PBEsol+DMFT run on CaIrCoSi2 in #5 finished: Sommerfeld coefficient γ = 5.130 mJ/(mol K²)